Q: What does r2SCAN give for a-Al2O3 covered by Al3Co (remark: a learned potential made the glass)?
A: The vacuum work function of the electrode cleaved from the insulator is 4.18 eV and the unrelaxed work of adhesion is 1.34 J/m².

Task: estimate the r2SCAN result for a-Al2O3 covered by crystalline NbW, interfacial oxygen 7 nm⁻² (remark: a learned potential made the glass).
Answer: vacuum work function of the electrode cleaved from the insulator 4.932 eV and unrelaxed work of adhesion 1.321 J/m²